CrUO4 (chromium uranate) (No. 60) by r2SCAN+U → elastic constant (C11) 254 GPa, elastic constant (C12) 163 GPa, elastic constant (C13) 149 GPa, elastic constant (C22) 308 GPa, elastic constant (C23) 149 GPa, elastic constant (C33) 272 GPa